Simulation summary

Crystal; Space group; Case; Functional; Remark; Result; experiment
cubic Ca(111)/hexagonal CaIn2P2(0001) interface; -; -; r2SCAN+rVV10 with HSE06 band edges; this method failed a lab check: a barrier's change between two metals on one substrate; "Schottky barrier to the conduction band 0.959 eV; Schottky barrier to the valence band 0.182 eV"; -
Bi5Y3O12; I-43m, #217; -; r2SCAN; -; "Y-site Vzz -9.17 ×10²¹ V/m²; η of the EFG at Y 0.00"; -
LiZrMn2Se6; P-3m1; -; PBEsol+DMFT; -; "highest long-lived on-site d-electron moment in the paramagnetic (PM) phase 3.482 μB; largest equal-time local magnetic moment of any d shell 3.674 μB"; -
Zn3MgSe4; P-4m2, #115; fixed MgZn3S4 cell; r2SCAN; -; static dielectric constant ε0 7.5; -
ReYbCa2O6; P21/c, #14; -; r2SCAN; -; average volume per atom 12.7 Å³/atom; -
Pt5Mg2Sb; Pbam, #55; -; r2SCAN; -; "spectral width of the indefinite-permittivity range 0.00 eV; average interband dielectric loss factor ε″ over the 800–2500 nm band 39"; -
double perovskite MoMnBa2O6; -; -; r2SCAN + SOC; -; "MAE per unit volume -0.056 MJ/m³; E_MCA -0.048 meV per magnetic atom"; -
PZO; Amm2, #38; uniaxial strain ∥ [001]: +1.5%, transverse dimensions constant; PBEsol; -; theoretical band gap Eg 2.61 eV; -
C16H18Cl2N4; P-1; -; r2SCAN+rVV10; -; "effective mass of holes at 9° to the bc-plane normal 9.1 m₀; mh* (9° from b) 12 m₀"; -
BaSc8As4Se6; P21/m; -; r2SCAN; -; "volumetric mass density 4.70 g/cm3; energy relative to the most stable decomposition products 16 meV atom⁻¹; E_coh 5.06 eV per atom; density of states at the Fermi energy 0.26 per eV per atom"; -
Au5Ca4Ba; P4/mmm, #123; -; r2SCAN; -; average volume per atom 24.9 Å³/atom; -
BiCu3O4; P2/m; -; r2SCAN+rVV10; -; "volumetric mass density 7.18 g/cm3; energy relative to the most stable decomposition products 120 meV atom⁻¹; E_coh 4.11 eV per atom"; -
La6CuAs2; P-62m; -; r2SCAN+rVV10; -; "La–Cu nearest-neighbor distance 2.94 Å; La–As nearest-neighbor distance 3.18 Å"; -
ZnRuSi4; I4/mcm, #140; -; r2SCAN; -; "wavelength of the reflectance dip 460 nm; dip reflectivity R_dip 51 %"; -
In4Au3La; P4/mmm, #123; -; r2SCAN; -; "CIELAB lightness L* 82; a* (CIELAB colour) 1; CIE b* -2; C* (CIELAB color) 2"; -
TiS3; P21/m; Mo substituting for Ti, 1 in 8; B3PW91; -; "theoretical largest gap near EF 1.207 eV; theoretical energy of the lowest unoccupied state relative to the highest occupied state 1.207 eV"; undoped TiS3 (P21/m): band gap 1.3 eV
NaBaScSi2O7; P21/m; -; r2SCAN; -; electron effective mass 0.59 m₀; -
Mo2Sr5N7; P-1, #2; substitutional C on the N site (C(N)), 2i Wyckoff site with reduced coordinates (0.03, 0.55, 0.82); r2SCAN with HSE06 band edges; -; "(0/-) charge transition level above the VBM 1.05 eV; (0/-) charge transition level below the CBM 1.04 eV"; -
CsV3O12Se2; P63, #173; -; r2SCAN; -; "average phonon frequency of the Cs atoms 58 cm⁻¹; average phonon frequency of the V atoms 364 cm⁻¹; average phonon frequency of the Se atoms 262 cm⁻¹; average phonon frequency of the O atoms 449 cm⁻¹"; -
BeK4As2; R-3m, #166; substitutional Se on the As site (Se(As)), sublattice concentration 1/8; HSE06; doubtful: it includes the strain energy of another functional's geometry; substitutional energy -0.51 eV; -
AuSb3Se3; P21/m; -; r2SCAN+rVV10; -; "mean Bader effective charge QB of Au -0.65 e; mean Bader effective charge QB of Sb 0.81 e; mean Bader effective charge QB of Se -0.60 e"; -
Ca5Ge2N6; C2/c, #15; CB electrons; HSE06 + SOC; -; "thermopower at 900 K for a doping level of 1e+18 cm⁻³ -490 μV/K; thermopower at 900 K for a doping level of 1e+19 cm⁻³ -294 μV/K; thermopower at 900 K for a doping level of 1e+20 cm⁻³ -124 μV/K"; -
Bi3AlHf2; P-4m2, #115; -; r2SCAN; -; ρλ along the worst axis 66.2 ×10⁻¹⁶ Ω m²; -
CdZnSi2P4; I-4; temperature: 300, grain: 20, mass of: Si, mass: 89.0; Boltzmann equation in r2SCAN, with Si's mass set to 89; -; mean LTC at room temperature and 20 nm grain size from BTE calculations with the r2SCAN meta-GGA after changing one element's atomic mass 2.93 W/mK; -